First-principles data

1. Fe4Pt5Ag (P4/mmm): r2SCAN meta-GGA Bader partial charge averaged over Fe sites 0.81 e, Bader partial charge averaged over Pt sites -0.69 e, Bader partial charge averaged over Ag sites 0.20 e
2. Hf₂NbAlC₄ (Pmmm, orthorhombic): r2SCAN+SOC formation enthalpy -0.61 eV/atom
3. InAlP₂ (P-4m2, tetragonal): HSE06 hybrid DFT calculated direct gap Eg^dir 2.48 eV, volumetric mass density 3.69 g/cc, energy above the convex hull of competing phases 16 meV atom⁻¹ [experiment: Al0.5In0.5P (alloy, F-43m): smallest direct gap 2.61 eV (film, 6e+17 carriers per cm³, p-type cladding layer in laser structure, photoreflectance)]
4. NiZnAl₂ (P4/mmm, tetragonal): r2SCAN meta-GGA V/N 13.5 Å3/atom
5. dhcp Pr (P63/mmc): r2SCAN meta-GGA (ρλ)_max (worst transport axis) 14.2 ×10⁻¹⁶ Ω m²
6. ScInSSe (R3m): DFT (PBEsol) calculated band-gap energy 0.00 eV
7. TiO(SO₄) (C2/c, monoclinic), holes: r2SCAN with spin–orbit coupling (remark: The holes are so heavy that they may hop rather than move in bands, which the calculation assumes) S at carrier concentration 1e+18 cm⁻³ and T = 300 K 757 μV/K, S at carrier concentration 1e+19 cm⁻³ and T = 300 K 558 μV/K, S at carrier concentration 1e+20 cm⁻³ and T = 300 K 360 μV/K, S at carrier concentration 1e+21 cm⁻³ and T = 300 K 168 μV/K
8. Hf₃Ge₂ (P4/mbm, tetragonal): DFT (PBEsol) shear modulus G 92 GPa, elastic modulus 227 GPa
9. VMoNi₄ (Pmmm, orthorhombic), (1,1) superlattice: HSE06 hybrid DFT formation enthalpy -0.04 eV/atom
10. Ba₃AlN₃ (P-1, triclinic): HSE06 hybrid DFT calculated band-gap energy 1.33 eV
11. In₃Ga₅Se₄S₄ (P1, triclinic), P_S (site 2 of 4), 1 of 8 replaced: MACE-MPA-0 (machine-learned potential) (remark: doubtful: it includes the strain energy of another functional's geometry) substitution energy E_sub 1.30 eV
12. Sc₃MnNi₈ (R3m, rhombohedral): r2SCAN meta-GGA maximum local magnetic moment 4.03 Bohr magnetons, volume magnetization μ0M 0.40 T, absolute spin polarisation at the Fermi level 46 %, E(lowest non-FM order) − E(FM) 19 meV per magnetic atom
13. MgAl2O4 spinel (Fd-3m): r2SCAN meta-GGA net magnetic moment μ 0.00 μ_B/atom
14. glassy Y₀.₆₄Ta₀.₃₆O₁.₈₆: r2SCAN meta-GGA (remark: a learned potential made the glass) static k value 19.2
15. Ag2PtMoTe6 (P3): r2SCAN+rVV10 volumetric mass density 8.20 g/cc, energy above the convex hull of competing phases 38 meV atom⁻¹, cohesive energy per atom 3.56 eV/atom, D(EF) 0.34 per eV per atom
16. Li9W11N20 (C2/m), neutral N vacancy: r2SCAN meta-GGA change in total cell magnetization due to one vacancy 0.00 Bohr magnetons
17. SrO2 (I4/mmm): PBE0 formation enthalpy -1.92 eV/atom [experiment: formation enthalpy -633.4 kJ/mol (298 K)]
18. sulvanite-type Cu3VTe4 (P-43m), Cu on V's site, in the growth that favours it most: r2SCAN+rVV10 with HSE06 band edges (remark: further charges may be stable) formation energy at the VBM for charge state -1 1.45 eV, formation energy at the VBM for charge state -2 2.31 eV, formation energy at the VBM for charge state -3 3.46 eV, formation energy at the VBM for charge state -4 4.79 eV
19. Rb₂MgI₄ (I4/mmm, tetragonal): PET-MAD-S 1.6 (machine-learned potential) V/N 44.0 Å3/atom
20. MgCu (Pm-3m, cubic): r2SCAN meta-GGA shear modulus G 42 GPa, elastic modulus 106 GPa
21. CaPtSn (Pnma): r2SCAN meta-GGA minimum Pt–Sn interatomic distance 2.70 Å, minimum Ca–Pt interatomic distance 3.05 Å
22. Pt₂PdNi₄ (R3m, rhombohedral), (11-20) surface, film 6.6 angstroms in thickness: r2SCAN meta-GGA net magnetic moment μ 0.70 μ_B/atom
23. In₂Ga₂SbAs₃ (Cm, monoclinic): HSE06 hybrid DFT formation enthalpy -0.34 eV/atom
24. CdS (P42/mnm): r2SCAN+rVV10 specific heat cv at 298 K 0.320 J/g·K